First-principles data

According to r²SCAN, LaCuAl11 [C2/m] (remark: metallic, and in good metals electrons carry most of the heat) has a Pugh's ratio B/G of 2.37, a v_l of 6.03 km s⁻¹, a shear wave velocity of 3.13 km s⁻¹, an average acoustic velocity of 3.51 km s⁻¹, a Debye temperature θ_D of 404 K and a minimum lattice thermal conductivity of 1.0 W/(m K).